B2C3Th2 [Pnnm, no. 58] was studied in HSE06 + SOC, where its thermopower S (undoped, T = 300 K) equals -13 μV K⁻¹, its thermopower S (undoped, T = 600 K) equals -21 μV K⁻¹ and its thermopower S (undoped, T = 900 K) equals -27 μV K⁻¹.
Sb4S3 [R-3m] was studied in r2SCAN + SOC (remark: The undoped crystal's own electrons and holes change the coefficient by 10 μV/K or more up to 10²⁰ per cm³ at 300 K, up to 10²¹ at 600 K and up to 10²¹ at 900 K, and the second set's often at heavier doping and lower temperature too. Those values, of which some even have their sign reversed, hang on the overlap, and on giving electrons and holes the same relaxation time. r2SCAN can close a real gap. HSE06 gives these bands no gap), where its intrinsic a-axis thermopower at room temperature equals 33 μV K⁻¹, its intrinsic a-axis thermopower at 600 K equals 45 μV K⁻¹ and its intrinsic a-axis thermopower at 900 K equals 36 μV K⁻¹.
Within r2SCAN + SOC, La4N2Se2S [C2/m] (remark: The undoped crystal's own electrons and holes change the coefficient by 10 μV/K or more up to 10¹⁸ per cm³ at 900 K, and the second set's often at heavier doping and lower temperature too. Those values hang on the gap, and on giving electrons and holes the same relaxation time. r2SCAN usually makes a gap too narrow. HSE06 gives these bands a gap of 1.62 eV) is found to have a thermopower S (undoped, T = 900 K) of -104 μV K⁻¹.
Within HSE06 + SOC, Bi2Ni4Sb2Ti3 [I-42m, no. 121] is found to have a thermopower S (undoped, T = 600 K) of -10 μV K⁻¹ and a thermopower S (undoped, T = 900 K) of -50 μV K⁻¹.
Within r2SCAN + SOC, OSc2Se2 [C2/m, no. 12] is found to have an undoped Seebeck coefficient along the best-conducting direction at 900 K of 206 μV K⁻¹, a 900 K undoped thermopower along the axis of second-highest σ of -359 μV K⁻¹ and a Seebeck coefficient α without doping (third most conductive axis, T = 900 K) of 563 μV K⁻¹.
BaCd2Ge2Li2 [R-3m, no. 166] was studied in r2SCAN + SOC (remark: The undoped crystal's own electrons and holes change the coefficient by 10 μV/K or more up to 10²¹ per cm³ at 300 K, up to 10²¹ at 600 K and up to 10²¹ at 900 K, and the second set's often at heavier doping and lower temperature too. Those values, of which some even have their sign reversed, hang on the overlap, and on giving electrons and holes the same relaxation time. r2SCAN can close a real gap. HSE06 gives these bands no gap), where its Seebeck coefficient Sc of the undoped material at room temperature equals -33 μV K⁻¹, its Seebeck coefficient Sc of the undoped material at 600 K equals -60 μV K⁻¹ and its Seebeck coefficient Sc of the undoped material at 900 K equals -78 μV K⁻¹.
Within HSE06 + SOC, CuNaSe [P4/nmm, no. 129] is found to have an intrinsic a-axis thermopower at 600 K of -562 μV K⁻¹, an intrinsic a-axis thermopower at 900 K of -354 μV K⁻¹, a Seebeck coefficient Sc of the undoped material at 600 K of -936 μV K⁻¹ and a Seebeck coefficient Sc of the undoped material at 900 K of -658 μV K⁻¹.
ordered CuGa0.5Al0.5Se2 [I-4, no. 82] was studied in r2SCAN + SOC (remark: The undoped crystal's own electrons and holes change the coefficient by 10 μV/K or more up to 10¹⁸ per cm³ at 900 K, and the second set's often at heavier doping and lower temperature too. Those values hang on the gap, and on giving electrons and holes the same relaxation time. r2SCAN usually makes a gap too narrow. HSE06 gives these bands a gap of 1.73 eV), where its intrinsic a-axis thermopower at 600 K equals -620 μV K⁻¹, its intrinsic a-axis thermopower at 900 K equals -414 μV K⁻¹, its Seebeck coefficient Sc of the undoped material at 600 K equals -577 μV K⁻¹ and its Seebeck coefficient Sc of the undoped material at 900 K equals -390 μV K⁻¹.
CaAl2Te4 [P4/nbm] was studied in HSE06 + SOC, where its thermopower S (undoped, T = 900 K) equals -466 μV K⁻¹.
Within r2SCAN + SOC, Hg2MgS3 [Cmc21, no. 36] (remark: The undoped crystal's own electrons and holes change the coefficient by 10 μV/K or more up to 10¹⁸ per cm³ at 900 K, and the second set's often at heavier doping and lower temperature too. Those values hang on the gap, and on giving electrons and holes the same relaxation time. r2SCAN usually makes a gap too narrow. HSE06 gives these bands a gap of 1.74 eV) is found to have an intrinsic a-axis thermopower at 600 K of -742 μV K⁻¹, an intrinsic a-axis thermopower at 900 K of -498 μV K⁻¹, a Seebeck coefficient along b at zero doping and T = 600 K of -732 μV K⁻¹, a Seebeck coefficient along b at zero doping and T = 900 K of -481 μV K⁻¹, a Seebeck coefficient Sc of the undoped material at 600 K of -798 μV K⁻¹ and a Seebeck coefficient Sc of the undoped material at 900 K of -505 μV K⁻¹.
AgInP2Se6 [P-31c, no. 163] was studied in r2SCAN + SOC (remark: The undoped crystal's own electrons and holes change the coefficient by 10 μV/K or more up to 10¹⁹ per cm³ at 900 K, and the second set's often at heavier doping and lower temperature too. Those values hang on the gap, and on giving electrons and holes the same relaxation time. r2SCAN usually makes a gap too narrow. HSE06 gives these bands a gap of 1.42 eV), where its thermopower S (undoped, T = 600 K) equals -612 μV K⁻¹ and its thermopower S (undoped, T = 900 K) equals -428 μV K⁻¹.
N3Sr2V [C2/c, no. 15] was studied in r2SCAN + SOC, where its undoped Seebeck coefficient along the best-conducting direction at 900 K equals -548 μV K⁻¹ and its Seebeck coefficient α without doping (third most conductive axis, T = 900 K) equals 158 μV K⁻¹.